Computed values

AlHfBO5 [P21/c, monoclinic]
functional: the learned potential PET-MAD, at its own relaxed structure and not DFT's
mean atomic volume of the MLFF-optimized structure: 9.63 A^3/atom
formation energy from a machine learning potential at its own optimized geometries: -3.183 eV atom⁻¹
energy relative to competing phases from a machine-learning potential at its own optimized geometries: 102 meV per atom

CsPuVI6 [P312, trigonal]
functional: r2SCAN+U
E_above_hull: 31 meV per atom
density ρ: 4.35 g cm⁻³

Li5AuO4 [C2/m, monoclinic]
functional: r2SCAN
computed band gap: 2.44 eV

InGa7As8 [F-43m], interstitial As
functional: HSE06
(+1/0) CTL above the VBM: 0.88 eV
donor ionization energy (+1/0): 0.17 eV
acceptor ionization energy (0/-1): 0.96 eV
(0/-1) CTL below the CBM: 0.09 eV

SrLaCuSeS2 [Cmcm, orthorhombic]
functional: r2SCAN+rVV10
remark: elastically unstable
elastic stiffness constant C44: -7.6 GPa
elastic stiffness constant C55: 31.7 GPa
elastic stiffness constant C66: 37.8 GPa

Ba4TeSeS2 [P2/m], at 600 K
functional: r2SCAN+rVV10
κL,a: 1.6 W/m-K
κL along b: 1.6 W/m-K
LTC along the c-axis: 1.6 W/m-K

vanadyl molybdate (VMoO5) [Cm, monoclinic]
functional: r2SCAN+U+rVV10 and HSE06
remark: signs depend on the cell's orientation
piezoelectric stress constant (e31): 0.31 C/m²
piezoelectric stress constant (e32): 0.26 C/m²
piezoelectric stress constant (e33): -0.42 C/m²
piezoelectric stress constant (e35): -0.09 C/m²

Na2Ca3B5O8(SO4)2(OH)2Cl [C2/c, monoclinic]
functional: r2SCAN
√⟨u²⟩ per Cartesian component for O at 298 K: 0.106 angstrom

YScRh [P21/m, monoclinic]
functional: r2SCAN
formation enthalpy: -0.65 eV atom⁻¹

Rb2SrV4O12 [P4/nbm, tetragonal]
functional: r2SCAN
electron effective mass m*: 4.80 m_e

interface between Ir(111) and ZrO2(210) (polar orthorhombic hafnia structure)
functional: r2SCAN+rVV10
interfacial spacing d: 2.14 angstrom

V2Rh9Cu [P4/mmm]
functional: r2SCAN
plasma frequency: 5.03 eV
rms Fermi velocity ⟨v_F²⟩^(1/2): 4.03 ×10⁵ m/s
product of electrical resistivity ρ and carrier mean free path λ: 8.73 ×10⁻¹⁶ Ω m²
min. plasma freq.: 4.19 eV
maximum plasma energy ħω_p: 5.40 eV
product of bulk resistivity and mean free path (ρ0λ) along the optimal axis: 7.54 ×10⁻¹⁶ Ω m²